Simulation summary

Task: estimate the RPBE result for ullmannite-type IrSbSe (100).
Answer: RPBE-calculated hydrogen adsorption energy ΔE_H* -0.46 eV

Q: What does r2SCAN give for the (100) surface of Mg2GeO4 (Fd-3m)?
A: The surface EA (semi-local DFT) is 5.04 eV and the depth of the valence band maximum below the vacuum level in semilocal DFT is 9.17 eV.

Q: What does rVV10 give for trigonal Hf4NbS8Te2 (P3m1, no. 156) (uniaxial [11-20] strain of +1%)?
A: The N(E) within ~0.4 eV of E_F is 0.321 states/eV per atom, the E_strained − E_unstrained is 0.817 meV per atom and the uniaxial stress (+ tensile, − compressive) is 1.052 GPa.

Task: estimate the r²SCAN+U result for monoclinic strontium bismuth chromium oxide Sr2BiCrO6 (C2/m, no. 12).
Answer: m_e* (DOS) 0.50 mₑ, effective DOS N_c (T = 300 K) 9e+18 per cm³, energy difference from the first conduction band to the next with the same spin 2.95 eV, ΔE from CBM to opposite-spin CBM 0.05 eV, hole mass 2.5 mₑ and DOS effective mass m*_DOS (holes) 1.7 mₑ

Q: What does DD-r²SCANH with spin-orbit coupling give for rhombohedral KBaBiTeO6 (R3, no. 146)?
A: The calculated energy gap is 2.95 eV.

Q: What does r2SCAN give for orthorhombic AlAsTe (Pca2_1, no. 29) (temperature: 300 K)?
A: The κ_L along a is 5.7 W/(m·K), the κ_lat (b axis) is 4.5 W/(m·K) and the c-axis lattice thermal conductivity is 5.9 W/(m·K).

Task: estimate the HSE06 result for Rb2IrBrCl5 (I4mm).
Answer: largest magnitude of the magnetisation integrated over one Ir-centred atomic sphere 0.61 μ_B

Q: What does r2SCAN give for D03 V3Ga?
A: The incompressibility is 152 GPa.